DFT results

formula; space group; functional; spin magnetization μ₀M [T]
Fe₁₄IrGa; Cmmm; r2SCAN+SOC; 2.30
orthorhombic CoSe₂; -; r2SCAN+SOC; 0.22